Simulation summary

r2SCAN gives Ni6CuGe [Fm-3m] a net magnetisation of 2.51 μB per formula unit. r2SCAN gives Ag3Pb2Ge3As6 [I-43m] a net magnetisation of 0.00 μB per formula unit. r2SCAN predicts that CrCu5 [Cmmm] (remark: not the ground state) has a net magnetisation of 4.11 μB per formula unit. r2SCAN+rVV10 gives ReN2H [P3m1] a net magnetisation of 0.00 μB per formula unit. PBEsol predicts that Hf3FeRh2 [P4/mmm] has a net magnetisation of 0.27 μB per formula unit. r2SCAN predicts that CsGaSb4 [Pnma] has a net magnetisation of 0.00 μB per formula unit. PBEsol gives Fe2Co3PdNi2 [Pmmm] (remark: another spin order may be lower) a net magnetisation of 11.68 μB per formula unit. HSE06 gives VCuPd2 [I-4m2] (remark: another spin order may be lower) a net magnetisation of 2.17 μB per formula unit. PBE+U predicts that LiV2ZnO6 [R3] (remark: another spin order may be lower) has a net magnetisation of 1.0 μB per formula unit. HSE06 gives Ca3Fe2O5I2 [I4/mmm] (remark: other calculations of this phase find no net moment) a net magnetisation of 9.99 μB per formula unit. r2SCAN predicts that NiFe [R-3m] has a net magnetisation of 3.47 μB per formula unit. PBEsol predicts that Sc4Ru3Sn [P4/mmm] has a net magnetisation of 0.00 μB per formula unit. r2SCAN+U gives Ca33Mn4GeO38 [R3] (remark: the magnetic order is undecided) a net magnetisation of 0.00 μB per formula unit. r2SCAN predicts that NiAg [R-3m] has a net magnetisation of 0.49 μB per formula unit. r2SCAN+rVV10 gives CsVSe2 [I-42d] a net magnetisation of 2.0 μB per formula unit. r2SCAN+D4 predicts that (NO)(SO3Cl) [P21/c] has a net magnetisation of 0.00 μB per formula unit. r2SCANh gives In3Al3Si5O16 [P1] a net magnetisation of 0.00 μB per formula unit. PBE gives cubic double perovskite lanthanum cobalt manganite [Fm-3m] a net magnetisation of 4.05 μB per formula unit. r2SCAN+rVV10 gives HfAu2 [I4/mmm] a net magnetisation of 0.17 μB per formula unit. r2SCAN+rVV10 predicts that Co2Sn3Te3 [P21/c] has a net magnetisation of 0.00 μB per formula unit. r2SCAN gives La2Pd3Ga2 [Cmcm] a net magnetisation of 0.00 μB per formula unit. r2SCAN predicts that AgAsSe2 [P21/c] has a net magnetisation of 0.00 μB per formula unit. PBE gives Li8OF3 [R-3m] a net magnetisation of 0.00 μB per formula unit. r2SCAN predicts that AlU3O6(OH)6 [R-3] has a net magnetisation of 0.00 μB per formula unit. r2SCAN predicts that SrLaOsO6 [P-31c] has a net magnetisation of 1.00 μB per formula unit. r2SCAN+rVV10 predicts that In5Bi3O [I4/mcm] has a net magnetisation of 0.00 μB per formula unit. r2SCAN+rVV10 gives Cd3Te2Cl2 [P42/nmc] a net magnetisation of 0.00 μB per formula unit. r2SCAN+rVV10 gives GeMo2O7 [P21] (remark: the magnetic order is undecided) a net magnetisation of 0.01 μB per formula unit. r2SCAN predicts that NaYIr4 [F-43m] has a net magnetisation of 0.89 μB per formula unit. r2SCAN+rVV10 predicts that Ni4Bi2S [Cmcm] (remark: the magnetic order is undecided) has a net magnetisation of 0.00 μB per formula unit. r2SCAN+U predicts that GeVO(PO4) [P-1] has a net magnetisation of 0.00 μB per formula unit. r2SCAN+U gives Ca3Ni4V(SO4)8 [C2/m] (remark: the magnetic order is undecided) a net magnetisation of 3.00 μB per formula unit.